Compound	Symmetry	Functional	r2SCAN-calculated gap including spin-orbit effects [eV]
SnInKCl4	No. 107	r²SCAN + spin-orbit coupling	1.59
ordered Ta1.8Nb0.2O5	No. 82	r²SCAN + spin-orbit coupling	3.33
ZnHfPN	No. 166	r²SCAN + spin-orbit coupling	0.35
ZrLa2S5	No. 62	r²SCAN + spin-orbit coupling	1.41
HgCa2O2Br2	No. 12	r²SCAN + spin-orbit coupling	3.44
La2TeF4	No. 166	r²SCAN + spin-orbit coupling	2.16
UCs2As2O9	No. 59	r²SCAN + spin-orbit coupling	2.52
ZrLiRbF6	No. 163	r²SCAN + spin-orbit coupling	7.83
PaNa3Se4	No. 65	r²SCAN + spin-orbit coupling	1.20
PbFr2F6	No. 164	r²SCAN + spin-orbit coupling	4.11
Al2Pb2Si2O9	No. 60	r²SCAN + spin-orbit coupling	2.97
K2GaF5	C2/m	r²SCAN + spin-orbit coupling	6.89
Cs4KI5	I4/mmm	r²SCAN + spin-orbit coupling	4.19
CdK2O2	No. 60	r²SCAN + spin-orbit coupling	1.83
ScPtF7	No. 14	r²SCAN + spin-orbit coupling	2.58